Crystal	Symmetry	Method	States at the Fermi level [per eV per atom]
Sc2Pd9Ag	P4/mmm	r2SCAN	0.85
Ti₃NbNi₁₂	P4/mmm, no. 123	r2SCAN	0.69